Calculated properties

Within r2SCAN, AlB12C2 [Cm, no. 8] is found to have a mean phonon frequency (Al) of 357 cm-1, a mean phonon frequency (B) of 710 cm-1 and a mean phonon frequency (C) of 763 cm-1. Within r2SCAN, IrBaSbO6 [P312, no. 149] is found to have a mean phonon frequency (Ba) of 89 cm-1, a mean phonon frequency (Ir) of 195 cm-1, a mean phonon frequency (Sb) of 221 cm-1 and a mean phonon frequency (O) of 441 cm-1. ReCoSr2O6 [R-3, no. 148] was studied in r2SCAN+U, where its mean phonon frequency (Sr) equals 120 cm-1, its mean phonon frequency (Co) equals 206 cm-1, its mean phonon frequency (Re) equals 196 cm-1 and its mean phonon frequency (O) equals 381 cm-1. Within r2SCAN+rVV10, HfGeS3 [Pnma] is found to have a mean phonon frequency (Hf) of 112 cm-1, a mean phonon frequency (Ge) of 129 cm-1 and a mean phonon frequency (S) of 255 cm-1. Within r2SCAN+U, ZnFeC2O6 [P-1, no. 2] is found to have a mean phonon frequency (Zn) of 164 cm-1, a mean phonon frequency (Fe) of 199 cm-1, a mean phonon frequency (C) of 1014 cm-1 and a mean phonon frequency (O) of 534 cm-1. Within r2SCAN, Mg4Se3S [Pm-3m] is found to have a mean phonon frequency (Mg) of 203 cm-1, a mean phonon frequency (Se) of 139 cm-1 and a mean phonon frequency (S) of 194 cm-1. Tl2Mn2O7 [Fd-3m] was studied in r2SCAN+U, where its mean phonon frequency (Tl) equals 100 cm-1, its mean phonon frequency (Mn) equals 324 cm-1 and its mean phonon frequency (O) equals 428 cm-1. Within r2SCAN, RhTaGe [F-43m, no. 216] is found to have a mean phonon frequency (Ta) of 148 cm-1, a mean phonon frequency (Rh) of 200 cm-1 and a mean phonon frequency (Ge) of 190 cm-1. Within r2SCAN, olivine ZnEr2S4 is found to have a mean phonon frequency (Er) of 102 cm-1, a mean phonon frequency (Zn) of 146 cm-1 and a mean phonon frequency (S) of 242 cm-1. Within r2SCAN+rVV10, V2Se9 [C2/c] is found to have a mean phonon frequency (V) of 276 cm-1 and a mean phonon frequency (Se) of 145 cm-1. Within r2SCAN, GaLaCaO4 [Pnma, no. 62] is found to have a mean phonon frequency (Ca) of 235 cm-1, a mean phonon frequency (La) of 133 cm-1, a mean phonon frequency (Ga) of 247 cm-1 and a mean phonon frequency (O) of 397 cm-1. Within r2SCAN, HgMgS2 [Cm, no. 8] is found to have a mean phonon frequency (Mg) of 252 cm-1, a mean phonon frequency (Hg) of 57 cm-1 and a mean phonon frequency (S) of 236 cm-1. BeS [P63mc, no. 186] was studied in r2SCAN, where its mean phonon frequency (Be) equals 511 cm-1 and its mean phonon frequency (S) equals 300 cm-1. Within r2SCAN+rVV10, BaSbBr [P21/m, no. 11] is found to have a mean phonon frequency (Ba) of 89 cm-1, a mean phonon frequency (Sb) of 98 cm-1 and a mean phonon frequency (Br) of 93 cm-1. Within r2SCAN, Ta2CuO6 [P-1, no. 2] is found to have a mean phonon frequency (Cu) of 197 cm-1, a mean phonon frequency (Ta) of 187 cm-1 and a mean phonon frequency (O) of 470 cm-1. Ag2SrF8 [I422, no. 97] was studied in r2SCAN, where its mean phonon frequency (Ag) equals 198 cm-1, its mean phonon frequency (Sr) equals 135 cm-1 and its mean phonon frequency (F) equals 286 cm-1. Ga5AgSe8 [C2, no. 5] was studied in r2SCAN, where its mean phonon frequency (Ag) equals 85 cm-1, its mean phonon frequency (Ga) equals 171 cm-1 and its mean phonon frequency (Se) equals 151 cm-1. mullite-type Al5O9B was studied in r2SCAN, where its mean phonon frequency (Al) equals 456 cm-1, its mean phonon frequency (B) equals 928 cm-1 and its mean phonon frequency (O) equals 540 cm-1. BaSi4O9 [P321] was studied in r2SCAN, where its mean phonon frequency (Ba) equals 94 cm-1, its mean phonon frequency (Si) equals 567 cm-1 and its mean phonon frequency (O) equals 549 cm-1. ZnSr2Si2O7 [P-421m, no. 113] was studied in r2SCAN, where its mean phonon frequency (Sr) equals 133 cm-1, its mean phonon frequency (Zn) equals 196 cm-1, its mean phonon frequency (Si) equals 590 cm-1 and its mean phonon frequency (O) equals 478 cm-1. HgP2 [R3m, no. 160] was studied in r2SCAN+rVV10, where its mean phonon frequency (Hg) equals 34 cm-1 and its mean phonon frequency (P) equals 286 cm-1. Within r2SCAN, RuLuSr2O6 [P21/c, no. 14] is found to have a mean phonon frequency (Sr) of 126 cm-1, a mean phonon frequency (Lu) of 146 cm-1, a mean phonon frequency (Ru) of 273 cm-1 and a mean phonon frequency (O) of 397 cm-1. GaCaBaF7 [P2/c, no. 13] was studied in r2SCAN, where its mean phonon frequency (Ba) equals 95 cm-1, its mean phonon frequency (Ca) equals 230 cm-1, its mean phonon frequency (Ga) equals 263 cm-1 and its mean phonon frequency (F) equals 286 cm-1. VO [Pmmn, no. 59] was studied in r2SCAN+U, where its mean phonon frequency (V) equals 260 cm-1 and its mean phonon frequency (O) equals 435 cm-1. Pt8Ti [I4/mmm, no. 139] was studied in r2SCAN, where its mean phonon frequency (Ti) equals 207 cm-1 and its mean phonon frequency (Pt) equals 124 cm-1. Within r2SCAN, ZrCuSiAs-type ZnLaAsO is found to have a mean phonon frequency (La) of 131 cm-1, a mean phonon frequency (Zn) of 129 cm-1, a mean phonon frequency (As) of 150 cm-1 and a mean phonon frequency (O) of 365 cm-1. Within r2SCAN, perovskite-type Rh3NdB is found to have a mean phonon frequency (Nd) of 124 cm-1, a mean phonon frequency (Rh) of 145 cm-1 and a mean phonon frequency (B) of 519 cm-1. Sc2SrSi3O10 [P21/m, no. 11] was studied in r2SCAN, where its mean phonon frequency (Sr) equals 127 cm-1, its mean phonon frequency (Sc) equals 286 cm-1, its mean phonon frequency (Si) equals 590 cm-1 and its mean phonon frequency (O) equals 499 cm-1. Within r2SCAN, ZnMgAgF6 [C2/c, no. 15] is found to have a mean phonon frequency (Ag) of 145 cm-1, a mean phonon frequency (Mg) of 344 cm-1, a mean phonon frequency (Zn) of 189 cm-1 and a mean phonon frequency (F) of 285 cm-1. Within r2SCAN+U, MnNbO4 [C2/m] is found to have a mean phonon frequency (Mn) of 272 cm-1, a mean phonon frequency (Nb) of 264 cm-1 and a mean phonon frequency (O) of 431 cm-1. Li2O2 [P-6m2] was studied in r2SCAN, where its mean phonon frequency (Li) equals 405 cm-1 and its mean phonon frequency (O) equals 397 cm-1. Within r2SCAN+rVV10, Ag2CsI3 [Pnma, no. 62] is found to have a mean phonon frequency (Cs) of 47 cm-1, a mean phonon frequency (Ag) of 71 cm-1 and a mean phonon frequency (I) of 72 cm-1.